We ran DFT (LDA) on HfNb3S4O4 [Cmmm] and found that its conventional cell volume is 363.8 Å³ and its number of formula units Z is 2.
We ran DFT-r2SCAN on Ti2Nb5B [Cmcm] and found that its conventional cell volume (Z = 4) is 514.6 Å³.
We ran PET-OMat-S (machine-learned potential) on W2N [Pmmn] and found that its conventional cell volume is 73.49 Å³, its number of atoms in the cell is 6 and its volume per atom is 12.25 Å³.
We ran DFT-r2SCAN on Pd4Pt2Si3 [Amm2] and found that its conventional cell volume (Z = 2) is 258.4 Å³.
When ordered Ta0.25Nb0.75C [Pm-3m] is calculated with DFT-PBE, the conventional cell volume (8 atoms) is 90.10 Å³ and the volume per atom is 11.26 Å³.
We ran DFT-r2SCAN on V6B3C [C2/m] and found that its conventional cell volume is 205.4 Å³, its number of atoms in the cell is 20 and its volume per atom is 10.27 Å³.
When NiIr3 [I4/mmm] is calculated with DFT-r2SCAN, the conventional cell volume (8 atoms) is 107.4 Å³.
When Mg2CdZn2Se5 [Imm2] is calculated with DFT-PBEsol, the conventional cell volume is 498.7 Å³, the number of formula units Z is 2 and the volume per atom is 24.94 Å³.
We ran PET-MAD-S 1.6 (machine-learned potential) on BaSrF2I2 [R-3m] and found that its conventional cell volume (hexagonal axes, 18 atoms) is 576.9 Å³.
We ran DFT-PBEsol on Sc5Bi4S [I4/mmm] and found that its conventional cell volume (20 atoms) is 489.5 Å³.
When wurtzite beryllium selenide is calculated with PET-OMat-S+D3(BJ) (machine-learned potential), the conventional cell volume (Z = 2) is 66.81 Å³.
We ran DFT-PBEsol on ordered Cs0.75Rb0.25H [Pm-3m] and found that its conventional cell volume (8 atoms) is 237.3 Å³ and its volume per atom is 29.66 Å³.
We ran OFR2 on CuS [C2/m] and found that its conventional cell volume (8 atoms) is 121.3 Å³ and its volume per atom is 15.16 Å³.
When gamma-lithium metaaluminate is calculated with DFT-PBEsol, the conventional cell volume is 167.7 Å³ and the number of formula units Z is 4.
We ran vdW-DF-C09 on InGaTe2 [P-6m2] and found that its conventional cell volume is 261.9 Å³ and its number of formula units Z is 2.
We ran SCAN+rVV10 on alpha-nitrogen(IV) oxide and found that its conventional cell volume is 424.1 Å³, its number of atoms in the cell is 36 and its volume per atom is 11.78 Å³.
We ran DFT-r2SCAN on Ba2SH2 [P-3m1] and found that its conventional cell volume (5 atoms) is 129.4 Å³.
We ran PET-OMat-S (machine-learned potential) on TaCo [Pm-3m] (remark: not the ground state) and found that its conventional cell volume is 29.11 Å³ and its number of formula units Z is 1.
When Y5Zn2Al [I4/mcm] is calculated with DFT-r2SCAN, the conventional cell volume is 831.4 Å³, the number of formula units Z is 4 and the volume per atom is 25.98 Å³.
We ran DFT-r2SCAN on CsNaPb2Te3 [R3m] and found that its conventional cell volume (hexagonal axes) is 804.5 Å³ and its number of formula units Z is 3.
We ran DFT-r2SCAN on SrMo2O6 [Fm-3m] and found that its conventional cell volume (Z = 4) is 465.5 Å³.
When C16 Zr2Ni [I4/mcm] is calculated with DFT-PBE, the conventional cell volume (Z = 4) is 221.4 Å³.
We ran DFT-PBE on In3V3N8 [P-6] and found that its conventional cell volume is 212.8 Å³ and its number of formula units Z is 1.
We ran MACE-MPA-0+D3(BJ) (machine-learned potential) on Ba2YNbO6 [Fm-3m] and found that its conventional cell volume (40 atoms) is 616.0 Å³ and its volume per atom is 15.40 Å³.